Computed values

Formula, Space group, System, Functional, Sommerfeld coefficient [mJ/(mol K²)]
ScZrTi2P2 (100), "I4mm, tetragonal", thickness t = 5.5 Å, PBEsol+DMFT, 33.702
TbNi2P2, "I4/mmm, tetragonal", -, PBEsol+DMFT, 3.770
MgNiN, "P4/mmm, tetragonal", -, PBEsol+DMFT, 8.829
TaV2N3, "P4/mmm, tetragonal", -, PBEsol+DMFT, 15.186